zirconium germanate [P4/nbm]
functional: r2SCAN meta-GGA
conventional cell volume (Z = 2): 124.0 Å³

K$_3$In$_3$SnBr$_8$ [R-3m]
functional: r2SCAN+rVV10
conventional cell volume (hexagonal axes, 45 atoms): 1678 Å³
volume per atom: 37.30 Å³

Ti$_2$Pt$_2$Au$_2$InAl [P-4m2]
functional: HSE06 hybrid DFT
conventional cell volume: 132.2 Å³
number of atoms in the cell: 8

Ta$_3$NiPt [Fmm2]
functional: EAM (force field)
conventional cell volume (Z = 4): 321.8 Å³
volume per atom: 16.09 Å³

Sr$_2$ZrTaO$_6$ [P4/mmm]
functional: r2SCAN meta-GGA
conventional cell volume: 137.2 Å³
number of atoms in the cell: 10

Mg$_3$Be$_3$Se$_4$Te$_2$ [P3m1]
functional: GGA-PBEsol
conventional cell volume: 278.9 Å³
number of atoms in the cell: 12

ZnCdAl$_4$Se$_8$ [C2]
functional: PET-OMAD-S (machine-learned potential)
conventional cell volume: 683.4 Å³
number of atoms in the cell: 28

GeBi2Te4 [I-4m2]
functional: GGA-PBE
conventional cell volume (14 atoms): 477.8 Å³

Cd$_4$ZnSTe$_4$ [R3m]
functional: HISS
conventional cell volume (hexagonal axes): 943.0 Å³
number of formula units Z: 3
volume per atom: 31.43 Å³

Er$_5$Hg$_2$Te$_2$ [Cmce]
functional: r2SCAN+rVV10
conventional cell volume (Z = 4): 955.8 Å³

BeGd$_3$CrS$_7$ [P6$_3$]
functional: PBE+U
conventional cell volume (24 atoms): 491.3 Å³
volume per atom: 20.47 Å³

Li$_2$Zn$_3$P$_2$H$_2$ [I-42d]
functional: r2SCAN meta-GGA
conventional cell volume: 511.6 Å³
number of atoms in the cell: 36

Mn7Co [R-3m]
functional: SevenNet-0 (machine-learned potential)
conventional cell volume (hexagonal axes): 264.4 Å³
number of atoms in the cell: 24
volume per atom: 11.02 Å³

LiGaSn$_2$O$_6$ [R3]
functional: GGA-PBE
conventional cell volume (hexagonal axes, 30 atoms): 342.2 Å³

Ge$_3$TeSe$_2$ [P3m1]
functional: r2SCAN+rVV10
conventional cell volume (6 atoms): 145.4 Å³
volume per atom: 24.24 Å³

Ba$_2$PdSe [R-3m]
functional: MACE-MPA-0 (machine-learned potential)
conventional cell volume (hexagonal axes, 12 atoms): 437.0 Å³

Sn9Si7 [P3m1]
functional: TM
remark: doubtful: the cell isn't fully relaxed
conventional cell volume: 436.6 Å³
number of formula units Z: 1
volume per atom: 27.29 Å³

Cs4Mg2Cd2Sb3As [Fmm2]
functional: DFT-LDA
conventional cell volume: 1556 Å³
number of formula units Z: 4

ordered Cd$_{0.5}$Hg$_{0.5}$Te [Pnma]
functional: PET-MAD-S 1.6 (machine-learned potential)
conventional cell volume (16 atoms): 662.5 Å³

KCuC2 [P42/mmc]
functional: PET-OMat-S (machine-learned potential)
conventional cell volume (Z = 2): 187.2 Å³

TiMnPtTl [F-43m]
functional: GGA-PBEsol
remark: doubtful
conventional cell volume: 257.6 Å³
number of atoms in the cell: 16
volume per atom: 16.10 Å³

LaRh$_2$Si$_2$P [I4/mmm]
functional: GGA-PBEsol
conventional cell volume (Z = 2): 225.7 Å³

PdNi$_2$InSb [P3m1]
functional: r2SCAN meta-GGA
conventional cell volume (5 atoms): 81.76 Å³

La2AgIn3 [P3m1]
functional: r2SCAN meta-GGA
conventional cell volume: 167.1 Å³
number of formula units Z: 1